Simulation summary

a learned potential, harmonic, on a structure that the potential relaxed and DFT didn't run on magnesium difluoride (MgF2) [Pbcn] finished: ratio of the lowest phonon gap's upper edge to its lower (1 if there is no gap) by a learned potential = 1, zero-point energy by a learned potential = 62.3 meV per atom, vibrational entropy at 298 K by a learned potential = 54.0 J/(mol K) [measured: MgF2 (sellaite, P42/mnm): standard entropy = 57.24 J/(mol K) (298 K)]
PET-MAD, harmonic, on a structure that the potential relaxed and DFT didn't run on Sb3Te5 [P-3m1] finished: ratio of the lowest phonon gap's upper edge to its lower (1 if there is no gap) by a learned potential = 1, zero-point energy by a learned potential = 16.5 meV per atom, vibrational entropy at 298 K by a learned potential = 386.4 J/(mol K)
PET-MAD, harmonic, on a structure that the potential relaxed and DFT didn't run on TiWO5 [P2_1/c] finished: ratio of the lowest phonon gap's upper edge to its lower (1 if there is no gap) by a learned potential = 1.01, zero-point energy by a learned potential = 72.5 meV per atom, vibrational entropy at 298 K by a learned potential = 124.6 J/(mol K)
PET-MAD, harmonic, on a structure that the potential relaxed and DFT didn't run on Mg3O2S [Immm] finished: ratio of the lowest phonon gap's upper edge to its lower (1 if there is no gap) by a learned potential = 1, zero-point energy by a learned potential = 63.2 meV per atom, vibrational entropy at 298 K by a learned potential = 106.8 J/(mol K)
a learned potential, harmonic, on a structure that the potential relaxed and DFT didn't run on YCuTeS [P3m1], element: Cu finished: ratio of the lowest phonon gap's upper edge to its lower (1 if there is no gap) by a learned potential = 1.19, zero-point energy by a learned potential = 28.1 meV per atom, vibrational entropy at 298 K by a learned potential = 150.4 J/(mol K), mean frequency of Cu's vibrations by a learned potential = 115 cm⁻¹, root-mean-square displacement of Cu along one axis at 298 K by a learned potential = 0.139 Å
a learned potential, harmonic, on a structure that the potential relaxed and DFT didn't run on YFeF5 [C2/c] finished: ratio of the lowest phonon gap's upper edge to its lower (1 if there is no gap) by a learned potential = 1, zero-point energy by a learned potential = 47.8 meV per atom, vibrational entropy at 298 K by a learned potential = 182.7 J/(mol K)
a learned potential, harmonic, on a structure that the potential relaxed and DFT didn't run on trifluoramine (NF3) [P6_3mc] finished: ratio of the lowest phonon gap's upper edge to its lower (1 if there is no gap) by a learned potential = 5.74, zero-point energy by a learned potential = 75.3 meV per atom, vibrational entropy at 298 K by a learned potential = 130.4 J/(mol K)
PET-OMat, harmonic, on a structure that the potential relaxed and DFT didn't run on Er2Al3N5 [Pmn2_1] finished: ratio of the lowest phonon gap's upper edge to its lower (1 if there is no gap) by a learned potential = 1, zero-point energy by a learned potential = 75.8 meV per atom, vibrational entropy at 298 K by a learned potential = 164 J/(mol K)
PET-OMat, harmonic, on a structure that the potential relaxed and DFT didn't run on Co3Ag3Sb4 [Pm] finished: ratio of the lowest phonon gap's upper edge to its lower (1 if there is no gap) by a learned potential = 1, zero-point energy by a learned potential = 24.8 meV per atom, vibrational entropy at 298 K by a learned potential = 389 J/(mol K)
a learned potential, harmonic, on a structure that the potential relaxed and DFT didn't run on CdGe2Te2I2 [P-3m1] finished: ratio of the lowest phonon gap's upper edge to its lower (1 if there is no gap) by a learned potential = 1, zero-point energy by a learned potential = 18.9 meV per atom, vibrational entropy at 298 K by a learned potential = 321.3 J/(mol K)
PET-OMat, harmonic, on a structure that the potential relaxed and DFT didn't run on ErYO2(SeO4) [Cc] finished: ratio of the lowest phonon gap's upper edge to its lower (1 if there is no gap) by a learned potential = 1.41, zero-point energy by a learned potential = 64.4 meV per atom, vibrational entropy at 298 K by a learned potential = 197.1 J/(mol K)
PET-OMat, harmonic, on a structure that the potential relaxed and DFT didn't run on LaMnHfO5 [Pbam] finished: ratio of the lowest phonon gap's upper edge to its lower (1 if there is no gap) by a learned potential = 1.01, zero-point energy by a learned potential = 59.3 meV per atom, vibrational entropy at 298 K by a learned potential = 173.6 J/(mol K)
PET-MAD, harmonic, on a structure that the potential relaxed and DFT didn't run on Bi2CuInO6 [P-1] finished: ratio of the lowest phonon gap's upper edge to its lower (1 if there is no gap) by a learned potential = 1, zero-point energy by a learned potential = 52.9 meV per atom, vibrational entropy at 298 K by a learned potential = 254 J/(mol K)
PET-MAD, harmonic, on a structure that the potential relaxed and DFT didn't run on Nb5Si2 [P4/mbm] finished: ratio of the lowest phonon gap's upper edge to its lower (1 if there is no gap) by a learned potential = 1.15, zero-point energy by a learned potential = 40.4 meV per atom, vibrational entropy at 298 K by a learned potential = 193.2 J/(mol K)
PET-MAD, harmonic, on a structure that the potential relaxed and DFT didn't run on Ag2PtZrO5 [Pnma] finished: ratio of the lowest phonon gap's upper edge to its lower (1 if there is no gap) by a learned potential = 1.07, zero-point energy by a learned potential = 57.9 meV per atom, vibrational entropy at 298 K by a learned potential = 218.7 J/(mol K)
a learned potential, harmonic, on a structure that the potential relaxed and DFT didn't run on aluminum orthovanadate (AlVO4) [C2/m] finished: ratio of the lowest phonon gap's upper edge to its lower (1 if there is no gap) by a learned potential = 1, zero-point energy by a learned potential = 86.0 meV per atom, vibrational entropy at 298 K by a learned potential = 82.2 J/(mol K)